With r²SCAN+rVV10, we obtain for LaSeF (Pnma) a hole effective mass along the a axis of 0.92 m₀, an effective hole mass parallel to b of 3.7 m₀ and an effective mass of holes in the c direction of 4.0 m₀. With r²SCAN+rVV10, we obtain for Rb2NbSBr5 (I4mm) a hole eff. mass (ab plane) of 2.4 m₀ and an effective mass of holes in the c direction of 0.91 m₀. Calculations on Zr2Pd2GaSb (I-42d) with r2SCAN meta-GGA yield a hole eff. mass (ab plane) of 0.99 m₀ and an effective mass of holes in the c direction of 1.1 m₀. Calculations on K2Li2GeO4 (P-1) with r2SCAN meta-GGA yield a hole effective mass along a direction 11° from [11−1] of 2.8 m₀ and a hole effective mass along a direction 20° from [1−11] of 8.0 m₀. With r²SCAN+rVV10, we obtain for K2CaThTe4 (P2/m) an effective hole mass parallel to b of 0.56 m₀, an effective mass of holes at 3° to the a-axis of 0.97 m₀ and a hole effective mass at 3° from the c* axis of 3.1 m₀. With r²SCAN+U, we obtain for Mn3O4F2 (P-1) a hole effective mass along a direction 3° from [1−10] of 1.7 m₀, a hole effective mass along a direction 3° from [11−1] of 6.1 m₀ and a hole effective mass along a direction 12° from [111] of 46 m₀. With r²SCAN+rVV10, we obtain for Cu2ICl3 (Pm) an effective hole mass parallel to b of 0.46 m₀ and a hole effective mass along the a axis of 1.6 m₀. Calculations on Ca3Fe2Mo2O12 (P1) with r²SCAN+U yield a hole effective mass along a direction 10° from [1−10] of 4.8 m₀, a hole effective mass at 9° from the c* axis of 8.7 m₀ and a hole effective mass along a direction 6° from [110] of 17 m₀. With r²SCAN+rVV10, we obtain for C11H16N2O3 (P-1) a hole effective mass along [1−10] of 1.3 m₀. With r²SCAN+rVV10, we obtain for Li2TlPdBr6 (P-1) a hole effective mass at 22° from the a* axis of 0.93 m₀, an effective hole mass along a direction tilted 37° from the c axis of 3.0 m₀ and a hole effective mass at 32° from the b axis of 10 m₀. With r2SCAN meta-GGA, we obtain for Na2UF8 (I4/mmm) a hole eff. mass (ab plane) of 7.8 m₀ and an effective mass of holes in the c direction of 3.2 m₀. Calculations on BeNiPdO4 (Imma) with r²SCAN+U yield a hole effective mass along the a axis of 0.85 m₀ and an effective hole mass parallel to b of 5.5 m₀. With r2SCAN meta-GGA, we obtain for KGdP2O7·2H2O (P21/c) an effective mass of holes in the c direction of 20 m₀ and an effective hole mass parallel to b of 28 m₀. With r2SCAN meta-GGA, we obtain for ordered Ba0.5Ca0.5F2 (P4/mmm) a hole eff. mass (ab plane) of 3.7 m₀ and an effective mass of holes in the c direction of 2.0 m₀. With r²SCAN+rVV10, we obtain for Y7C2NI12 (P-1) a hole effective mass along the a axis of 4.4 m₀, a hole effective mass at 29° from the b axis of 18 m₀ and a hole effective mass at 17° from the c* axis of 21 m₀. With r2SCAN meta-GGA, we obtain for PtRuO4 (P21/c) a hole effective mass along a direction 9° from [101] of 2.5 m₀, an effective hole mass parallel to b of 2.7 m₀ and a hole effective mass along a direction 9° from [10−1] of 3.2 m₀. Calculations on Cd2InPaO6 (R3) with r2SCAN meta-GGA yield a hole eff. mass (ab plane) of 1.4 m₀ and an effective mass of holes in the c direction of 1.2 m₀. With r2SCAN meta-GGA, we obtain for Cs3ScTa2O8 (P-3m1) a hole eff. mass (ab plane) of 4.3 m₀ and an effective mass of holes in the c direction of 3.2 m₀. Calculations on Ba(BF4)2 (R-3m) with r2SCAN meta-GGA yield a hole eff. mass (ab plane) of 8.1 m₀ and an effective mass of holes in the c direction of 6.4 m₀. With r²SCAN+rVV10, we obtain for LiIn2PaSe4 (P2/m) a hole effective mass at 2° from the c* axis of 0.32 m₀, an effective hole mass parallel to b of 1.8 m₀ and an effective mass of holes at 2° to the a-axis of 3.1 m₀. With r²SCAN+rVV10, we obtain for LaBrCl2 (P21/m) a hole effective mass along a direction 11° from [101] of 1.4 m₀, an effective hole mass parallel to b of 2.1 m₀ and a hole effective mass along a direction 8° from [10−1] of 12 m₀. Calculations on CoSiF6 (R-3) with r²SCAN+U yield a hole eff. mass (ab plane) of 25 m₀. With r2SCAN meta-GGA, we obtain for Na5TcO4F2 (Amm2) an effective hole mass parallel to b of 5.8 m₀ and an effective mass of holes in the c direction of 14 m₀. With r²SCAN+U+rVV10, we obtain for K4Ti4OI12 (Cm) an effective hole mass along a direction tilted 6° from the c axis of 4.2 m₀, a hole effective mass at 6° from the a* axis of 7.1 m₀ and an effective hole mass parallel to b of 13 m₀. With r²SCAN+rVV10, we obtain for Tl2MnZr2Te6 (C2/m) a hole effective mass along a direction 5° from [101] of 0.25 m₀, a hole effective mass along a direction 15° from [10−1] of 1.2 m₀ and an effective hole mass parallel to b of 1.7 m₀. Calculations on YInMo2O8 (P-3m1) with r²SCAN+U yield a hole eff. mass (ab plane) of 6.7 m₀ and an effective mass of holes in the c direction of 1.2 m₀. With r2SCAN meta-GGA, we obtain for BaZrSi2O7 (P21/c) an effective hole mass along a direction tilted 2° from the c axis of 3.6 m₀, an effective hole mass parallel to b of 7.8 m₀ and a hole effective mass at 2° from the a* axis of 27 m₀. With r²SCAN+rVV10, we obtain for Rb2H2Te (C2/c) an effective mass of holes at 2° to the a-axis of 5.4 m₀, an effective hole mass parallel to b of 6.2 m₀ and a hole effective mass at 2° from the c* axis of 8.4 m₀. With r2SCAN meta-GGA, we obtain for Na6Be8O11 (P-1) an effective hole mass along a direction tilted 16° from the c axis of 2.5 m₀, a hole effective mass along a direction 24° from [1−1−1] of 6.8 m₀ and a hole effective mass at 24° from the a* axis of 16 m₀. With r2SCAN meta-GGA, we obtain for SrCdOSe (P63mc) a hole eff. mass (ab plane) of 0.74 m₀ and an effective mass of holes in the c direction of 2.8 m₀. With r²SCAN+rVV10, we obtain for CsSrNdBr6 (P-31c) a hole eff. mass (ab plane) of 11 m₀ and an effective mass of holes in the c direction of 2.2 m₀. With r²SCAN+U, we obtain for CaCo3V4O12 (P1) a mh* (31° from b*) of 2.6 m₀ and an effective hole mass along a direction tilted 7° from the c axis of 14 m₀.